formula & symmetry & method & result \\
\hline
Mg$_2$SnGeO$_4$ & Cm, No. 8 & DFT-r2SCAN & conventional cell volume 206.3 Å³; number of atoms in the cell 16 \\
B$_2$Ga$_2$Al$_3$Sb$_7$ & R3m, No. 160 & PET-OMat-S (machine-learned potential) & conventional cell volume (hexagonal axes) 1124 Å³; number of atoms in the cell 42; volume per atom 26.77 Å³ \\
potassium calcium gold arsenide K$_2$CaAu$_3$As$_3$ & P6$_3$/mmc, No. 194 & DFT-r2SCAN & conventional cell volume 466.7 Å³; number of atoms in the cell 18 \\
manganese indium bromide MnInBr$_3$ & Pnma, No. 62 & r2SCAN+U+rVV10 & conventional cell volume (Z = 4) 565.6 Å³ \\
10H-zinc monosulfide & - & DFT-r2SCAN & conventional cell volume (Z = 10) 391.4 Å³; volume per atom 19.57 Å³ \\
cesium actinium oxide CsAcO$_2$ & R$\bar{3}$m, No. 166 & r2SCAN+rVV10 & conventional cell volume (hexagonal axes, Z = 3) 270.1 Å³ \\
intermetallic W$_2$Mo$_4$RuIr & Pmmm, No. 47 & DFT-HSE06 & conventional cell volume 121.1 Å³; number of atoms in the cell 8 \\
silver bromide Ag$_2$Br$_3$ & R$\bar{3}$c, No. 167 & PET-OMAD-S (machine-learned potential) & conventional cell volume (hexagonal axes) 748.4 Å³; number of formula units Z 6 \\
Zn4TeSe3 & P-43m & DFT-PBEsol & conventional cell volume (8 atoms) 189.8 Å³ \\
monoclinic F8 Pd2 Ru1 & C2/m, #12 & DFT-r2SCAN & conventional cell volume (Z = 2) 290.2 Å³ \\
lithium protactinium oxide Li$_3$PaO$_4$ & I4/mmm, No. 139 & DFT-HSE06 & conventional cell volume 169.9 Å³; number of atoms in the cell 16 \\
potassium calcium indium iodide KCaInI$_4$ & Pnma, No. 62 & DFT-r2SCAN & conventional cell volume (28 atoms) 1199 Å³ \\
intermetallic Pd$_2$Ag$_5$Au$_2$ & P$\bar{1}$, No. 2 & DFT-r2SCAN & conventional cell volume 150.4 Å³; number of formula units Z 1 \\
lanthanum niobium oxide La$_3$NbO$_7$ & Cmcm, No. 63 & MACE-MPA-0 (machine-learned potential) & conventional cell volume (44 atoms) 670.0 Å³; volume per atom 15.23 Å³ \\
tin bismuth selenide SnBiSe$_3$ & P2$_1$/m, No. 11 & DFT-PBEsol & conventional cell volume 282.0 Å³; number of atoms in the cell 10 \\
W$_2$MoSeS$_3$Te$_2$ & Cm, No. 8 & PET-OMAD-S+D3(BJ) (machine-learned potential) & conventional cell volume (Z = 2) 340.3 Å³ \\
radium zirconium titanium oxide Ra$_4$Zr$_3$TiO$_{12}$ & P4/mmm, No. 123 & DFT-HSE06 & conventional cell volume 293.0 Å³; number of atoms in the cell 20 \\
VOSe & P2$_1$/c, No. 14 & r2SCAN+rVV10 & conventional cell volume (Z = 16) 778.1 Å³; volume per atom 16.21 Å³ \\
RbFeP3O9 & R3 & PBE+U & conventional cell volume (hexagonal axes, 42 atoms) 699.7 Å³ \\
HgCd5Se3Te3 & Pm & DFT-r2SCAN & conventional cell volume (Z = 1) 385.2 Å³; volume per atom 32.10 Å³ \\
Cd$_3$GeTe$_4$ & Pm$\bar{3}$m, No. 221 & DFT-r2SCAN & conventional cell volume (Z = 1) 222.1 Å³ \\
intermetallic Ac$_2$Th$_5$Ni$_{12}$ & P6/mmm, No. 191 & r2SCAN+rVV10 & conventional cell volume 382.1 Å³; number of formula units Z 1 \\
hafnium telluride Hf$_3$Te$_5$ & P$\bar{1}$, No. 2 & r2SCAN+rVV10 & conventional cell volume 917.4 Å³; number of atoms in the cell 32 \\
cobalt nickel oxide CoNiO$_2$ & R$\bar{3}$m, No. 166 & DFT-PBEsol & conventional cell volume (hexagonal axes) 106.2 Å³; number of formula units Z 3 \\